Compound & Functional & Shortest film–substrate distance [Å] & Interface dipole Δ [eV] \\
\hline
VB$_{2}$(10$\bar{1}$2) (P6/mmm) on Ca$_{4}$As$_{2}$O(001) (I4/mmm) & r2SCAN+rVV10 & 2.46 & 1.16 \\
MgPd(110) (Pm$\bar{3}$m) on BiOF(001) (P4/nmm) & r2SCAN+rVV10 & 2.00 & 0.741 \\